Computed values

the RPA on formation and cohesion (on r2SCAN's orbitals) gives quaternary Heusler MnFeCoGe (remark: from α-Mn and ferromagnetic hcp Co) a ΔE_f^RPA of -0.112 eV per atom.

the RPA on formation and cohesion (on r2SCAN's orbitals) gives BaSn3S4 [#166] (remark: from white Sn) a ΔE_f^RPA of -0.90 eV per atom.